| Crystal | Symmetry | Theory | Remark | E_f [eV/atom] | measured |
|---|---|---|---|---|---|
| FeB-type ZrGe | - | r2SCAN meta-GGA | - | -0.9 | - |
| Hf3ZrAg2 | P4mm | r2SCAN meta-GGA | - | -0.1 | - |
| Cu2ScLa | P4/mmm | BEEF-vdW | - | -0.2 | - |
| Pd4LaSrSi4 | P4/mmm | r2SCAN meta-GGA | - | -0.9 | - |
| CaY2Pt2Au | I4mm | OFR2 | - | -1.0 | - |
| AlMoV4 | P4/mmm | r2SCAN meta-GGA | - | -0.2 | - |
| Sn2K5 | R-3m | r2SCAN+rVV10 | - | -0.2 | - |
| Pb2Mg2SSe3 | P3m1 | GGA-PBEsol | - | -0.8 | - |
| In2MnBiS6 | P-1 | r2SCAN meta-GGA | - | -0.6 | - |
| ScK2RbBr6 | R3 | MACE-MPA-0 (machine-learned potential) | - | -1.9 | - |
| Zn2RaO3 | I4/mmm | r2SCAN meta-GGA | - | -1.9 | - |
| TiAuGa | Immm | r2SCAN meta-GGA | - | -0.5 | - |
| NiGe | P213 | HSE06 hybrid DFT | - | -0.2 | - |
| Hf3Si | Pm-3n | HSE06 hybrid DFT | doubtful: it includes the strain energy of another functional's geometry | -0.2 | - |
| CaTe | Pm-3m | r2SCAN+rVV10 | - | -1.6 | CaTe (B1, Fm-3m): formation enthalpy -263.6 kJ/mol (298.15 K) |
| Ga2CoV | Pnma | r2SCAN meta-GGA | - | -0.1 | - |
| Ni5Si | Cmmm | PET-OMat-S (machine-learned potential) | - | -0.3 | - |
| NiCu2Au | P4/mmm | r2SCAN meta-GGA | - | 0.0 | - |
| CuHo2B8O16 | Pbam | r2SCAN meta-GGA | - | -2.7 | - |
| Ga2PtNi | C2/m | r2SCAN meta-GGA | - | -0.4 | - |
| Sn3InNi | C2/m | r2SCAN meta-GGA | - | 0.0 | - |
| VRuYO6 | Pmna | r2SCAN meta-GGA | - | -2.5 | - |
| YTiNO2 | I212121 | MS2 | doubtful: it includes the strain energy of another functional's geometry | -2.8 | - |
| PtGdCdGe2 | I-4m2 | HSE06 hybrid DFT | - | -0.6 | - |
| Mn2TiSn | Fm-3m | r2SCAN meta-GGA | - | -0.2 | - |
| W4O21P4 | P1 | r2SCAN+U | - | -2.3 | - |
| Cd7MgCu16O32 | I-4 | r2SCAN+U | - | -0.9 | - |
| AsP | Fm-3m | r2SCAN meta-GGA | - | 0.2 | - |
| Ti4CuN2 | Cmcm | r2SCAN meta-GGA | - | -1.3 | - |
| NiPd2TiGe2 | P-4m2 | r2SCAN meta-GGA | - | -0.3 | - |
| Cr2C | Pnma | r2SCAN meta-GGA | - | 0.1 | - |
| Sn3Au2Sr | C2/m | r2SCAN meta-GGA | - | -0.4 | - |